Simulation summary

A neutral vacant Ir site (Va<sub>Ir</sub>) in Ir<sub>3</sub>Si<sub>5</sub> (P2<sub>1</sub>/c) (site 4e at 0.05 0.25 0.26, Ir-rich) was studied in r2SCAN meta-GGA, where its defect formation energy equals 4.16 eV. Within r2SCAN+SOC, Bi<sub>2</sub>In<sub>2</sub>Se<sub>5</sub> (P-3m1) (remark: The undoped crystal's own electrons and holes change the coefficient by 10 μV/K or more up to 10²⁰ per cm³ at 300 K, up to 10²¹ at 600 K and up to 10²¹ at 900 K, and the second set's often at heavier doping and lower temperature too. Those values, of which some even have their sign reversed, hang on the overlap, and on giving electrons and holes the same relaxation time. r2SCAN can close a real gap. HSE06 gives these bands no gap) is found to have a S<sub>undoped</sub>(300 K) of 6 μV K⁻¹. Sr<sub>2</sub>Sc<sub>2</sub>(B<sub>2</sub>O<sub>5</sub>)(BO<sub>3</sub>)<sub>2</sub> (P-1) was studied in r2SCAN meta-GGA, where its F<sub>vib</sub>(50 K) equals 95 meV/atom, its F<sub>vib</sub>(100 K) equals 93 meV/atom, its F<sub>vib</sub>(200 K) equals 85 meV/atom, its F<sub>vib</sub>(298 K) equals 71 meV/atom, its F<sub>vib</sub>(600 K) equals -4 meV/atom and its F<sub>vib</sub>(1000 K) equals -154 meV/atom. Y<sub>2</sub>Ge<sub>2</sub>N<sub>4</sub>Se (P-3) was studied in r2SCAN+rVV10, where its mean atomic volume equals 16.0 Å^3/atom. Within HSE06 hybrid DFT, RbPuVCl<sub>6</sub> (P-31c) is found to have a calculated E<sub>gap</sub> of 2.82 eV. Within r2SCAN meta-GGA, Li2SrCu2As2 (R-3m) is found to have an EFG asymmetry parameter η at the Cu site of 0.00, a magnitude of C<sub>Q</sub>(Cu) of 47.4 MHz, a highest nuclear quadrupole resonance frequency of copper of 23.7 MHz, an arsenic electric field gradient (V<sub>zz</sub>) of -3.25 ×10²¹ V/m², an EFG asymmetry parameter η at the As site of 0.00 and a magnitude of C<sub>Q</sub>(As) of 24.5 MHz. Within HSE06+SOC, TiGeTe6 (C2/m) is found to have a relaxation-time-normalized electrical conductivity of the undoped crystal along its most conductive axis at room temperature of 0.00046 ×10¹⁸ per Ω m s, a relaxation-time-normalized electrical conductivity of the undoped crystal along its most conductive axis at 600 K of 0.15 ×10¹⁸ per Ω m s, a relaxation-time-normalized electrical conductivity of the undoped crystal along its most conductive axis at 900 K of 1.2 ×10¹⁸ per Ω m s, a second-largest principal value of intrinsic σ/τ at room temperature of 0.00035 ×10¹⁸ per Ω m s, a second-largest principal value of intrinsic σ/τ at 600 K of 0.13 ×10¹⁸ per Ω m s and a second-largest principal value of intrinsic σ/τ at 900 K of 1.1 ×10¹⁸ per Ω m s. Within HSE06 hybrid DFT, the (01-12) surface of Rb2PbCr2O8 (R-3m) (ending in Rb over O and O, from the bulk band edges) is found to have an E<sub>vac</sub> − E<sub>CBM</sub> of 2.23 eV.